Simulation summary

Hg7K2 [P-3m1] | r2SCAN | DOS at the Fermi level 0.32 per eV per atom
Fe12Ge3As2 [R32] | r2SCAN | DOS at the Fermi level 0.61 per eV per atom
Ir2TiZrCa [I-4m2] | r2SCAN | DOS at the Fermi level 0.76 per eV per atom
PtPd5Ca6 [Cmmm] | r2SCAN | DOS at the Fermi level 0.33 per eV per atom
Ru3Sc3SiP2 [P-62m] | r2SCAN | DOS at the Fermi level 0.27 per eV per atom
Ru3CuGa4 [Pmmm] | r2SCAN | DOS at the Fermi level 0.23 per eV per atom
Cr8WTa3 [P3m1] | r2SCAN | DOS at the Fermi level 0.93 per eV per atom
Ru3Hf3GeAs2 [P-62m] | r2SCAN | DOS at the Fermi level 0.45 per eV per atom